crystal, symmetry, system, method, remark, result
hexagonal SrAlGe, P-6m2, "neutral Vac_Ge, Ge-rich chemical potentials", r2SCAN, ends as Al on Ge's site beside a vacancy of Al, defect formation energy (no ionic relaxation) 2.51 eV
tetragonal Sc2V2Ge2C, I4/mmm, -, r2SCAN, -, "volume dependence of the magnetic moment, ∂ln m/∂ln V 2.96; inverse volume compressibility 120 GPa"
amorphous Mg0.7P0.3O1.45 on gallium nitride, -, -, dielectric-dependent PBE0, a learned potential made the glass, computed gate dielectric bandgap 7.620 eV
orthorhombic LaGaAl2, Amm2, -, r2SCAN, -, G-modulus 43.8 GPa; Young's modulus 108 GPa; Poisson's ratio ν 0.23; D_calc 4.93 g/cm^3; inverse volume compressibility 66.1 GPa; universal elastic anisotropy (AU) 0.82
ZrNiB4, Pbam, -, r2SCAN, -, Zr 4d electron count per atom (filled states) 2.9; occupied Zr 4d band center relative to the Fermi level -4.16 eV; Ni 3d electron count per atom (filled states) 8.7; occupied Ni 3d band center relative to the Fermi level -3.00 eV; B 2p electron count per atom (filled states) 2.6; occupied B 2p band center relative to the Fermi level -5.39 eV
triclinic C10H15Cl2CrO, P-1, -, r2SCAN+rVV10, -, conduction-band density-of-states effective mass 9.7 mₑ; conduction-band effective DOS at 300 K 7.6e+20 per cm³; energy offset of the next same-spin conduction band 0.00 eV; absolute energy difference between the majority- and minority-spin conduction band edges 0.61 eV; valence band DOS mass 11 mₑ; VB effective density of states at 300 K 9.6e+20 per cm³
Cs2TeS2, Cmc21, (110) surface, r2SCAN+rVV10, -, surface ionization energy 3.75 eV
tetragonal Li3AgSr4As4, I-42m, -, HSE06, -, cell volume per atom 23.7 A^3/atom
SrPt2Zn2, I4/mmm, -, r2SCAN, -, real part of the dielectric constant at a wavelength of 633 nm -7.5; imaginary relative permittivity (2nk) at 633 nm 19
platinum (001)/ZrO2-terminated barium zirconate (001) (cubic perovskite type) stack, -, -, r2SCAN+rVV10, -, interface distance d_int 2.24 angstrom
"copper (111) on top of cubic carbon (111), lattice match 3", -, -, r2SCAN+rVV10, -, minimum atom–atom distance between film and substrate 2.03 angstrom
PtAu, P4/mmm, 1 + 1 superlattice, r2SCAN, -, cell volume per atom 16.3 A^3/atom